We ran DFT-r2SCAN on Am2ThO6 [P-3m1] and found that its mean Bader charge (Th) is 2.77 e, its mean Bader charge (Am) is 2.35 e and its mean Bader charge (O) is -1.25 e.

When AgSb2F11 [I4/mcm] is calculated with DFT-r2SCAN, the volume is 15.6 Å³/atom.

When In4SbAs3 [P-43m] is calculated with r2SCAN+rVV10, the rms displacement along one axis at 0 K (In) is 0.043 Å, the rms displacement along one axis at 0 K (Sb) is 0.039 Å and the rms displacement along one axis at 0 K (As) is 0.043 Å.

When the (001) facet of chalcopyrite SnBeAs2 [I-42d] is calculated with r2SCAN+rVV10, the surface energy is 1.08 J/m2.

When GaFeMoC [P-3m1] is calculated with PET-OMat-S (machine-learned potential), the lowest optical phonon at the zone centre (negative if imaginary) is 74.40 cm⁻¹.

We ran DFT-r2SCAN on BaLaBS4 [P21/m] and found that its static dielectric constant is 21.4.

We ran r2SCAN+rVV10 on the Zn3P2(100)/ilmenite-type CaSnO3(10-14) interface and found that its work of separation is 1.42 J/m², its shortest distance across is 1.88 Å and its interface dipole is 0.63 eV.

We ran DFT-r2SCAN on Co4FeGe [C2/m] and found that its mean Bader basin volume (Fe) is 10.6 Å³, its mean Bader basin volume (Co) is 11.2 Å³ and its mean Bader basin volume (Ge) is 13.3 Å³.

When Si3CSn2 [Imm2] is calculated with DFT-PBEsol, the transverse speed of sound in a polycrystal is 2.840 km/s and the elastic Debye temperature is 346.2 K.

We ran B3PW91 on ZnNa2KH5 [Immm] (under biaxial strain of -1.5% in the (001) plane, other dimensions fixed) and found that its calculated band gap is 2.33 eV.

When Cu on Si's site in La3CuSiSe7 [P63] (in the growth that favours it most) is calculated with r2SCAN+rVV10 with HSE06 band edges (remark: further charges may be stable), the formation energy with Fermi level in mid gap is 0.69 eV.

We ran r2SCAN+rVV10 on PtCs2S2 [Immm] and found that its formation energy is -1.12 eV/atom.

When NiTh [Pnma] is calculated with DFT-r2SCAN, the hydrostatic bulk modulus is 82.3 GPa.

When Ga2PtIr [P4/mmm] is calculated with DFT-r2SCAN, the shear modulus is 46.9 GPa, the Young's modulus is 131 GPa, the Poisson ratio is 0.40, the density is 15.2 g/cm³, the hydrostatic bulk modulus is 214 GPa and the universal anisotropy index is 2.8.

We ran r2SCAN+rVV10 on Ba2GeS5 [Cm] and found that its elastic constant (C46) is 2.2 GPa.

We ran DFT-HSE06 on the point defect N_S in chalcopyrite copper thiogallate (remark: further charges may be stable) and found that its transition level above valence band (0/-1) is 0.46 eV and its transition level below conduction band (0/-1) is 1.68 eV.

We ran DFT-HSE06 on infinite-layer FeSrO2 and found that its calculated least direct gap is 2.17 eV.

We ran r2SCAN+U shifted to the HSE06 gap on MoU3Cs2O12 [R-3m] and found that its refractive index at long wavelengths is 2.23, its electronic permittivity is 4.96, its refractive index at 589 nm is 2.55, its birefringence at long wavelengths is 0.109, its birefringence at 589 nm is 0.820 and its onset of direct absorption at 1 per μm is 1.67 eV.

When SnPb7Se4Te4 [Pm] is calculated with rev-vdW-DF2 (remark: doubtful), the hole mass (harmonic mean over directions) is 0.106 m_e.

We ran r2SCAN+rVV10 on Bi2ZrBa [R-3m] and found that its nearest neighbours (Zr–Bi) is 3.04 Å and its nearest neighbours (Ba–Bi) is 3.48 Å.

When Pb2MgCdSn2Se6 [C2] is calculated with mTASK, the hole mass (harmonic mean over directions) is 0.311 m_e and the median energy of the optical transitions is 3.815 eV.

We ran DFT-r2SCAN on silver bismuthate [C2/m] and found that its plasma frequency is 0.58 eV, its rms Fermi velocity is 1.60 ×10⁵ m/s, its resistivity times mean free path is 301 ×10⁻¹⁶ Ω m², its lowest plasma frequency is 0.52 eV, its highest plasma frequency is 0.67 eV and its resistivity times mean free path along best axis is 172 ×10⁻¹⁶ Ω m².

When AlInTlKTe4 [P4/nbm] is calculated with r2SCAN+rVV10, the formation energy is -0.71 eV/atom.

When the (201) surface of Ba3AlAs3 [Cmce] (ending in Ba over As, Ba, As, Al, Ba, As and Ba) is calculated with r2SCAN+rVV10, the surface energy is 0.69 J/m2.

We ran DFT-r2SCAN on RuNiScSi2 [I-4m2] and found that its bulk modulus is 169 GPa.

We ran r2SCAN with HSE06 band edges on the point defect Zn_i in Zn3MgS4 [P-43m] (remark: further charges may be stable) and found that its transition level above valence band (+2/0) is 2.69 eV, its transition level below conduction band (+2/0) is 0.88 eV, its transition level above valence band (0/-1) is 3.52 eV and its transition level below conduction band (0/-1) is 0.05 eV.

We ran DFT-r2SCAN on the (211) facet of Nb4Sr3O12 [Im-3] (outermost layer 2 O (out of 3 O), subsurface SrNb2O2) and found that its work function is 4.00 eV.

We ran r2SCAN + SOC on PtCr2MoN [P4/mmm] and found that its orbital moments (spins along c, Cr) is -0.007 μB.

We ran M11-L on CdLiRbSe2 [I-4m2] and found that its hole mass (harmonic mean over directions) is 0.926 m_e.

When Sc3Au4Zn2 [Amm2] is calculated with r2SCAN, Reuss's bound at 300 K, the Reuss bulk modulus at 300 K by r2SCAN is 101.0 GPa.

We ran DFT-r2SCAN on PtIrVNb [Pmmm] and found that its field gradient Vzz (Nb) is -2.03 ×10²¹ V/m², its field gradient's asymmetry (Nb) is 0.80, its quadrupole coupling size (Nb) is 15.7 MHz and its highest NQR line (Nb) is 2.47 MHz.

When Ca6Se5S [C2/m] is calculated with r2SCAN+rVV10, the bulk modulus is 55 GPa.